HSE06 hybrid DFT run on V6MgO15 (Cm) finished: highest V on-site moment magnitude within atom-centered spheres = 0.66 Bohr magnetons
HSE06 hybrid DFT run on Ga2BeI4 (Cm) finished: calculated direct gap Eg^dir = 3.23 eV, calculated band gap in the presence of spin-orbit coupling = 2.70 eV, calculated direct band gap with SOC = 3.00 eV
PET-OMat-S (machine-learned potential) run on Au3PdNi8 (P-6m2) finished: lowest optical phonon frequency at Γ (imaginary shown as negative) = -67.87 cm⁻¹
r2SCAN meta-GGA run on β-molybdenum diboride(10-14) surface (R-3m), outermost layer MoB2, subsurface MoB2 finished: half the trace of the surface stress tensor (tensile positive) = 2.0 N/m
r2SCAN meta-GGA run on MgZnO2 (Pna21) finished: splitting of the top two valence bands = 0.00 eV
HSE06+D3 run on B3 magnesium selenide finished: E_form = -1.4 eV per atom [lab value: MgSe (NaCl type (B1), Fm-3m): formation enthalpy = -272 kJ/mol (298 K)]
r2SCAN with HSE06 band edges run on crystalline AlMo gate electrode on a-ZrO2 (remark: a learned potential made the glass; doubtful) finished: p-type Schottky barrier = 4.125 eV
HSE06 hybrid DFT run on NdK2P2S7 (P2_1/c) (remark: 4f levels left out) finished: calculated direct gap Eg^dir = 3.30 eV
r2SCAN meta-GGA run on In2IrSr2 (C2/m) finished: elastic modulus c44 = 27.7 GPa, elastic modulus c55 = 24.9 GPa, elastic modulus c66 = 19.6 GPa, elastic modulus c15 = -2.2 GPa, elastic modulus c25 = 7.1 GPa, elastic modulus c35 = -0.8 GPa
GFN1-xTB (tight binding) run on ordered Zr0.25Ti0.75Se2 (Cm) finished: volume = 20 Å3/atom
DFT (PBEsol) run on Nb6O(101) surface (C2/m) finished: surface energy = 2.6 J m-2
r2SCAN meta-GGA run on Cu3AsS4 (I-42m), (102) surface finished: surface energy = 0.3 J m-2